Simulation summary

HgZnSeTe in #8 was studied in PET-MAD-S 1.6 (machine-learned potential), where its conventional cell volume (16 atoms) equals 461.7 Å³. HfZrO4 in P21/c was studied in LAK, where its conventional cell volume equals 154.5 Å³, its number of atoms in the cell equals 12 and its volume per atom equals 12.88 Å³. Mn3Os3SiAs2 in #189 was studied in r2SCAN, where its conventional cell volume (Z = 1) equals 130.2 Å³. Within LDA, Sr2PCl in #166 is found to have a conventional cell volume (hexagonal axes) of 331.7 Å³ and a number of atoms in the cell of 12. AlIn2N3 in #63 was studied in rev-vdW-DF2, where its conventional cell volume equals 322.1 Å³ and its number of atoms in the cell equals 24. Na2NiCoF6 in #14 was studied in r2SCAN+U, where its conventional cell volume equals 230.0 Å³ and its number of formula units Z equals 2. Within HSE06, In3AlSb3As in Pmm2 is found to have a conventional cell volume of 253.4 Å³, a number of formula units Z of 1 and a volume per atom of 31.67 Å³. Within MACE-MPA-0 (machine-learned potential), B2 IrAl is found to have a conventional cell volume (2 atoms) of 27.26 Å³. Within r2SCAN, FeScGaAlN4 in #4 is found to have a conventional cell volume of 189.0 Å³ and a number of formula units Z of 2. Within BEEF-vdW, trigonal SrGe2 is found to have a conventional cell volume (Z = 1) of 79.59 Å³. Within PET-OMat-S (machine-learned potential), Ni5Au in #123 is found to have a conventional cell volume (Z = 1) of 72.17 Å³. Y3Rh7Ge4 in C2/m was studied in r2SCAN, where its conventional cell volume equals 471.5 Å³, its number of formula units Z equals 2 and its volume per atom equals 16.84 Å³. In2NP in #115 was studied in PBEsol, where its conventional cell volume (4 atoms) equals 80.07 Å³ and its volume per atom equals 20.02 Å³. Within PBE, NaYZnN2 in #107 is found to have a conventional cell volume (Z = 2) of 155.0 Å³. Pb2SnSiSb4 in #82 was studied in HSE06, where its conventional cell volume equals 443.2 Å³ and its number of formula units Z equals 2. Within LDA, Ta4Al2CN in #164 is found to have a conventional cell volume (8 atoms) of 109.2 Å³ and a volume per atom of 13.66 Å³. TiAgAl3 in #156 was studied in SevenNet-l3i5 (machine-learned potential), where its conventional cell volume equals 90.90 Å³ and its number of formula units Z equals 1. Within r2SCAN, VRh2Cu in Ama2 is found to have a conventional cell volume of 207.5 Å³ and a number of atoms in the cell of 16. Sr2CaBN3 in #123 was studied in LDA, where its conventional cell volume equals 109.4 Å³, its number of formula units Z equals 1 and its volume per atom equals 15.63 Å³. Within r2SCAN, MoCrC2 in #187 is found to have a conventional cell volume (4 atoms) of 37.32 Å³. Within PBEsol, AgCo4Ni3 in #156 is found to have a conventional cell volume (Z = 1) of 89.95 Å³. Within PBEsol, BaSb in #189 is found to have a conventional cell volume (Z = 6) of 499.0 Å³. RuMo17N36 in #8 was studied in r2SCAN, where its conventional cell volume equals 1022 Å³ and its number of formula units Z equals 2. Within r2SCAN+rVV10, CuGaOS in #14 is found to have a conventional cell volume of 263.0 Å³ and a number of atoms in the cell of 16. tetragonal PbTiO3 in #99 was studied in PBEsol, where its conventional cell volume (Z = 1) equals 62.92 Å³. Within PBEsol, Mg3MnN2O in P4/mmm is found to have a conventional cell volume (Z = 1) of 75.19 Å³. Ru2WO7 in #7 was studied in r2SCAN+rVV10, where its conventional cell volume equals 875.2 Å³ and its number of formula units Z equals 8. Within revTPSS, zircon-type HfSiO4 is found to have a conventional cell volume of 260.0 Å³ and a number of atoms in the cell of 24. Within rMS-RPBEl, Sc4Te3Se in Pm-3m is found to have a conventional cell volume of 196.8 Å³, a number of formula units Z of 1 and a volume per atom of 24.60 Å³. Within PBEsol+SOC, HfGe in #225 is found to have a conventional cell volume of 155.1 Å³ and a number of atoms in the cell of 8. Ta4V9 in #166 was studied in r2SCAN, where its conventional cell volume (hexagonal axes) equals 583.0 Å³ and its number of formula units Z equals 3. Within r2SCAN+rVV10, TlSbS4 in #54 is found to have a conventional cell volume (24 atoms) of 590.4 Å³ and a volume per atom of 24.60 Å³.